DFT results

- Hf₃GeC (space group Cmcm, no. 63): r2SCAN+rVV10 unit cell volume (20 atoms) 331.0 Å³
- cotunnite-type SrCl₂: r2SCAN+rVV10 unit-cell volume 303.7 Å³, number of atoms in the cell 12, volume per atom 25.31 Å³
- CdTe (space group Pmmn): Stillinger-Weber (force field) unit cell volume 478.1 Å³, number of formula units Z 6
- Hf₂Te (space group C2/m, no. 12): r2SCAN+rVV10 unit-cell volume (Z = 8) 552.7 Å³
- LuSeF (space group Cmcm, no. 63): SOGGA unit cell volume 240.4 Å³, number of atoms in the cell 12
- RbNa₂CuSe₂ (space group I4/mmm, no. 139): r2SCAN+rVV10 cell volume V 355.7 Å³, number of atoms in the cell 12, volume per atom 29.64 Å³
- GaVO₄ (space group P-1, no. 2): HSE06 hybrid DFT volume of the unit cell 452.2 Å³, number of atoms in the cell 36
- NiPdBi2 (space group P-3m1): r2SCAN meta-GGA volume of the unit cell 83.76 Å³, number of formula units Z 1
- ZrNiAu (space group Pnma): r2SCAN meta-GGA unit cell volume (Z = 4) 198.7 Å³
- Ba₂ScGaO₅ (space group Imma, no. 74): r2SCAN meta-GGA volume of the conventional unit cell 549.7 Å³, number of atoms in the cell 36
- Pd₂CuSn (space group Fm-3m, no. 225): SevenNet-0 (machine-learned potential) volume of the unit cell (16 atoms) 253.0 Å³
- MgTaFe₄ (space group F-43m, no. 216): r2SCAN meta-GGA cell volume (Z = 4) 319.4 Å³
- Cd5Se2Te3 (space group R3m): Stillinger-Weber (force field) unit cell volume (hexagonal axes) 941.0 Å³, number of formula units Z 3
- Li4Ir7As6 (space group Im-3m): r2SCAN meta-GGA cell volume (34 atoms) 511.0 Å³
- Ba₂AgCu (space group R3m, no. 160): HISS cell volume V (hexagonal axes) 487.5 Å³, number of formula units Z 3, volume per atom 40.63 Å³
- AgGa₃As₂Te₂ (space group P-4m2, no. 115): HSE06 hybrid DFT unit cell volume 213.6 Å³, number of atoms in the cell 8, volume per atom 26.70 Å³
- BaMgH₄ (space group Cmcm, no. 63): r2SCAN meta-GGA conventional cell volume (24 atoms) 324.2 Å³, volume per atom 13.51 Å³
- Ti (space group Fm-3m): optB88-vdW volume of the conventional unit cell 68.02 Å³, number of atoms in the cell 4, volume per atom 17.00 Å³
- CoMoF₇ (space group P-1, no. 2): r2SCAN+U+rVV10 unit-cell volume (Z = 2) 254.2 Å³
- La₃I₅ (space group C2/m, no. 12): r2SCAN+rVV10 unit cell volume (16 atoms) 602.1 Å³
- antifluorite Mg₂Sn (space group Fm-3m, no. 225): SevenNet-0 (machine-learned potential) cell volume 316.6 Å³, number of atoms in the cell 12
- Ni₄Zn₃Si (space group Im-3m, no. 229): r2SCAN meta-GGA unit cell volume (16 atoms) 181.6 Å³
- V2GaS4 (space group Fd-3m): MACE-MPA-0 (machine-learned potential) (remark: not the ground state) volume of the unit cell 1021 Å³, number of formula units Z 8, volume per atom 18.23 Å³
- Tm₂Ir₃Cu (space group R-3m, no. 166): GGA-PBEsol cell volume (hexagonal axes) 299.0 Å³, number of atoms in the cell 18